DFT results

At the r²SCAN level, ZrNbMn2 (space group I41/amd) (no spin) (remark: doubtful: it includes the strain energy of another functional's geometry) shows an energy relative to the FM-initialized state of 9.86 meV per Mn atom. At the MACE-MPA-0 (machine-learned potential) level, Sc₆Ni₂RuIr₃ (space group #12) shows a V/N of 16.5 Å3/atom. At the r²SCAN level, LaRhZn₂ (space group #63) shows a V/N of 19.6 Å3/atom. According to r²SCAN, YMo4N5 (space group P4/mmm) has a formation energy per atom of -0.84 eV per atom.